First-principles data

Within HSE06, the P$_\text{Te}$–V$_\text{Te}$ complex in CdTe (cadmium telluride) (remark: the host may rearrange around P_Te–v_Te(-1)) is found to have a transition level above valence band (+1/-1) of 1.35 eV and a transition level below conduction band (+1/-1) of 0.16 eV.